DFT results

Calculations on AlCu3Pt12 in P4/mmm with DFT-r2SCAN yield a states at Fermi level with spin-orbit coupling of 0.83 per eV per atom and a cohesive energy with spin-orbit coupling of 5.07 eV/atom. Calculations on chalcopyrite-type N2NaP with DFT-PBEsol yield a lowest optical phonon at the zone centre (negative if imaginary) of 149.9 cm⁻¹, a mean lattice thermal conductivity at 300 K of 15.41 W/(m K), a lattice thermal conductivity along the c axis at 300 K of 14.54 W/(m K) and a mean lattice thermal conductivity at 300 K with a single isotope of each element of 15.41 W/(m K). Calculations on cesium tellurate in I4/mmm with mBEEF yield an energy of formation of -1.51 eV/atom. Calculations on LaNi6Pt4Y in Immm (ferromagnetic) with DFT-r2SCAN yield a density of states within about 0.4 eV of the Fermi level of 0.781 states/eV per atom, a spin polarisation near the Fermi level of -44.54 % and a largest spin moment on one atom of 0.638 μB. With DFT-HSE06, we obtain for MgCd3Br8 in R-3m a computed layer band gap of 4.67 eV. With DFT-r2SCAN, we obtain for N2SrTi in P4/nmm a rms displacement along one axis at 0 K (Sr) of 0.040 Å, a rms displacement along one axis at 0 K (Ti) of 0.036 Å and a rms displacement along one axis at 0 K (N) of 0.058 Å. Calculations on the (11-2) facet of LaN4Zr5 in C2/m with DFT-r2SCAN yield a work function of 2.81 eV. With DFT-HSE06, we obtain for CuLi3Na2O4 in C2/m a computed band gap of 2.58 eV. Calculations on holes in AgGe2BO6 in C2/c with r2SCAN with spin–orbit coupling (remark: The holes are so heavy that they may hop rather than move in bands, which the calculation assumes) yield a highest power factor over relaxation time (300 K) of 5.2 ×10¹⁰ W/(m K² s), a highest power factor over relaxation time (600 K) of 4.7 ×10¹⁰ W/(m K² s) and a highest power factor over relaxation time (900 K) of 4.0 ×10¹⁰ W/(m K² s). Calculations on a defect pair of an In monovacancy and a Hf substitutional on In in bixbyite indium(III) oxide with DFT-HSE06 (remark: Hf_In–v_In(+2) can rearrange into a lower defect; the host may rearrange around Hf_In–v_In(+2); the host may rearrange around Hf_In–v_In(+1)) yield a transition level above valence band (+2/+1) of 0.49 eV and a transition level below conduction band (+2/+1) of 2.11 eV. With PBEsol+D3, we obtain for carbon dioxide phase III (at a pressure of 4 GPa) a hole mass (harmonic mean over directions) of 2.071 m_e. Calculations on H in an interstitial position in AgTeTl in Pnma (growth conditions most conducive to defect formation) with r2SCAN+rVV10 with HSE06 band edges yield a formation energy with Fermi level at valence band top (charge +1) of 1.07 eV and a formation energy with Fermi level at valence band top (charge -1) of 2.53 eV. Calculations on Cs4KHg3F12 in Im-3m with DFT-r2SCAN yield a magnetisation of 0.029 T and a spin polarisation at Fermi level of -99 %. Calculations on IrNb on an Al2O3 substrate with DFT-r2SCAN (remark: a learned potential made the glass) yield a work function of the parted electrode of 3.83 eV and a unrelaxed work of separation of 2.78 J/m². With r2SCAN+rVV10, we obtain for Br3Ca2O2 in C2/m a vibrational free energy (50 K) of 36 meV/atom, a vibrational free energy (100 K) of 31 meV/atom, a vibrational free energy (200 K) of 9 meV/atom, a vibrational free energy (298 K) of -24 meV/atom, a vibrational free energy (600 K) of -165 meV/atom and a vibrational free energy (1000 K) of -411 meV/atom. Calculations on MoS2Te2Ti in P3m1 (sheared by +4.5% between the [11-20] and [0001] axes) with rVV10 yield a lowest optical phonon at the zone centre (negative if imaginary) of 18.22 cm⁻¹. Calculations on Au2CuTi in Pmmn with DFT-r2SCAN yield a plasma frequency of 4.07 eV, a rms Fermi velocity of 4.05 ×10⁵ m/s, a resistivity times mean free path of 13.1 ×10⁻¹⁶ Ω m², a lowest plasma frequency of 3.41 eV, a highest plasma frequency of 4.91 eV and a resistivity times mean free path along best axis of 9.03 ×10⁻¹⁶ Ω m². Calculations on B6Mg4O12S in I-43m with DFT-r2SCAN yield a highest polar longitudinal frequency of 1157 cm-1. Calculations on Bi2CaPd9 in P4/mmm with DFT-r2SCAN yield a nearest neighbours (Pd–Bi) of 2.83 Å, a nearest neighbours (Pd–Pd) of 2.85 Å and a nearest neighbours (Ca–Pd) of 2.89 Å. With DFT-r2SCAN, we obtain for SrZnO2 in Pna21 (remark: signs depend on the cell's orientation) an electrons' part of the Pockels coefficient (r33) of -0.01 pm/V, an electrons' part of the Pockels coefficient (r13) of 0.53 pm/V, an electrons' part of the Pockels coefficient (r51) of 0.56 pm/V, an electrons' part of the Pockels coefficient (r23) of 0.44 pm/V and an electrons' part of the Pockels coefficient (r42) of 0.45 pm/V. With r2SCAN+rVV10, we obtain for GaLaPo2 in R-3m a volume of 35.8 Å³/atom. With DFT-r2SCAN, we obtain for SrAg2InSn in Imm2 a states at the Fermi level per eV per atom of its element (Sr 4d) of 0.52, a states at the Fermi level per eV per atom of its element (Ag 4d) of 0.047, a states at the Fermi level per eV per atom of its element (In 5s) of 0.063, a states at the Fermi level per eV per atom of its element (In 5p) of 0.34, a states at the Fermi level per eV per atom of its element (Sn 5s) of 0.035 and a states at the Fermi level per eV per atom of its element (Sn 5p) of 0.51. Calculations on AlC32Si31 in P-43m (ISPIN = 1) with DFT-r2SCAN yield a density of 3.21 g/cm³, a cohesive energy of 6.39 eV/atom and a states at Fermi level of 0.149 per eV per atom. Calculations on Fe2Mn2Nb2Si5 in Ibam (double counting: fixed, kelvin: 600) with PBEsol+DMFT at 600 K with a fixed double counting yield a magnetic ions' share of the states at the poorer edge of the gap by DMFT, taken as 0 if there is no gap or a wide band sets it of 0.00 %. Calculations on Sr2SnBr8 in C2/m with HSE06+BSE yield a binding energy of the lowest direct exciton of 0.734 eV and an energy of the lowest bright exciton of 1.318 eV. With r2SCAN+rVV10, we obtain for AgAuBaTe2 in Cmme (remark: elastically unstable) an elastic constant (C44) of 8.3 GPa, an elastic constant (C55) of 19.9 GPa and an elastic constant (C66) of -6.2 GPa. Calculations on C11H17CdCl2N3 in P-1 with r2SCAN+rVV10 yield an energy above hull of 161 meV/atom, a cohesive energy of 4.40 eV/atom and a density of 1.84 g/cm³. With DFT-HSE06, we obtain for palmierite-type potassium strontium sulfate a computed least direct gap of 7.92 eV and a computed band gap with spin-orbit coupling of 7.92 eV. Calculations on Ce2CuRbS4 in Cmcm with r2SCAN+rVV10 yield an energy above hull of 0.0 meV/atom, a cohesive energy of 5.15 eV/atom and a density of 4.56 g/cm³. With DFT-r2SCAN, we obtain for Al8Au4GeLa in I4/mmm a wavelength (dip in reflectance) of 660 nm and a reflectance (dip in reflectance) of 42 %. With r2SCAN+rVV10, we obtain for Al2MgSe4 in Pnma a net moment of 0.00 μB/atom. With DFT-r2SCAN, we obtain for BiPt3O6 in Cmmm an energy of formation of -0.71 eV/atom.